Simulation summary

compound & space group & case & functional & remark & result \\
\hline
Co1 Ni5 Pt2 & #139 & - & DFT (r2SCAN) & - & sizes of spin moments (with spin-orbit coupling, Co) 2.16 μB; sizes of spin moments (with spin-orbit coupling, Ni) 0.81 μB; sizes of spin moments (with spin-orbit coupling, Pt) 0.25 μB; net spin moment (with spin-orbit coupling) 6.24 μB per formula unit \\
monoclinic HfO2 & P21/c & C on O's site & hybrid DFT (HSE06) & the host may rearrange around C_O(+6); C_O(+6) may not be converged & transition level above valence band (+6/+4) 2.06 eV; transition level below conduction band (+6/+4) 3.62 eV \\